DFT results

* Ca3Zn3Te2O12 garnet, V_Ca, in the growth that favours it most: r2SCAN with HSE06 band edges formation energy with Fermi level at valence band top (charge +2) 3.29 eV, formation energy with Fermi level at valence band top (charge +1) 3.80 eV, formation energy with Fermi level at valence band top (charge -1) 5.35 eV, formation energy with Fermi level at valence band top (charge -2) 7.10 eV